DFT results

Q: What does HSE give for tetragonal ZrTaNbSb in I4/mmm?
A: The unit cell volume (16 atoms) is 314.5 Å³.

Task: estimate the r²SCAN result for Rh3SnBi2 in Cmcm.
Answer: unit cell volume (24 atoms) 487.9 Å³

Q: What does r²SCAN give for KCu4As3 in P4/mmm?
A: The unit cell volume is 150.9 Å³ and the number of atoms in the cell is 8.

Task: estimate the r²SCAN result for hcp titanium.
Answer: unit cell volume (2 atoms) 34.61 Å³

Q: What does HISS give for monoclinic ordered Ca0.5Sr0.5Au2 in C2/m?
A: The unit cell volume (12 atoms) is 294.8 Å³.

Task: estimate the r²SCAN result for KAc4As2Te3 in R-3m.
Answer: unit cell volume (hexagonal axes) 1117 Å³ and number of atoms in the cell 30

Task: estimate the r²SCAN result for orthorhombic TaNiCu2 in Pmmn.
Answer: unit cell volume 102.0 Å³ and number of formula units Z 2

Task: estimate the MS-PBEl result for tetragonal In3Al2N5 in I-4m2.
Answer: unit cell volume 271.3 Å³ and number of formula units Z 2